Simulation summary

We ran r2SCAN+rVV10 on MgScInTe3 [Cmcm] and found that its electron effective mass me* along the a direction is 0.54 m_0, its electron effective mass me* along the b direction is 0.58 m_0 and its me* along c is 2.5 m_0.
We ran r2SCAN+rVV10 on Si2Te2I [#2] and found that its effective mass mn* for electrons 15° away from [1−1−1] is 0.51 m_0, its effective mass mn* for electrons 14° away from [110] is 0.80 m_0 and its effective electron mass at 13° to the c direction is 2.6 m_0.